DFT results

PdTl2Cl4 (#123)
functional: r²SCAN+rVV10 shifted to the HSE06 gap
refractive index at 589 nm (across c): 2.12
refractive index at 589 nm (along c): 1.96

PdZn2Rb3F9 (#164)
functional: r²SCAN shifted to the HSE06 gap
refractive index at 589 nm (across c): 1.60
refractive index at 589 nm (along c): 1.59

RhCuS2 (#160)
functional: r²SCAN shifted to the HSE06 gap
refractive index at 589 nm (across c): 5.33
refractive index at 589 nm (along c): 4.89

RbNiAsCl6 (P312)
functional: r²SCAN+U+rVV10 shifted to the HSE06 gap
refractive index at 589 nm (across c): 1.98
refractive index at 589 nm (along c): 1.93

C10H9NO6Zn (#2)
functional: r²SCAN+rVV10 shifted to the HSE06 gap
refractive index at 589 nm (at 30° from c): 1.52
refractive index at 589 nm (at 60° from c): 1.88
refractive index at 589 nm (at 33° from a): 1.90

W2InRbO8 (#164)
functional: r²SCAN shifted to the HSE06 gap
refractive index at 589 nm (across c): 1.74
refractive index at 589 nm (along c): 1.79

Ca2MnCrO6 (P-1)
functional: r²SCAN+U shifted to the HSE06 gap
refractive index at 589 nm (at 31° from a): 2.95
refractive index at 589 nm (at 32° from b): 3.03
refractive index at 589 nm (at 15° from c): 3.65

RuCoBiSrO6 (#7)
functional: r²SCAN+U shifted to the HSE06 gap
refractive index at 589 nm (along b): 2.99
refractive index at 589 nm (at 57° from c): 3.03
refractive index at 589 nm (at 21° from a): 3.17

Ca3CoSe4O12 (#88)
functional: r²SCAN+U shifted to the HSE06 gap
refractive index at 589 nm (across c): 1.77
refractive index at 589 nm (along c): 1.76

MgCuO2 (#141)
functional: r²SCAN shifted to the HSE06 gap
refractive index at 589 nm (across c): 2.09
refractive index at 589 nm (along c): 1.86

ordered Zr0.5Ti0.5CoSb (#6)
functional: r²SCAN shifted to the HSE06 gap
refractive index at 589 nm (perpendicular to the ab plane): 6.15
refractive index at 589 nm (along a): 6.26
refractive index at 589 nm (along b): 6.27

GaCaO2Br (#12)
functional: r²SCAN shifted to the HSE06 gap
refractive index at 589 nm (perpendicular to the ab plane): 1.86
refractive index at 589 nm (along b): 1.86
refractive index at 589 nm (along a): 1.90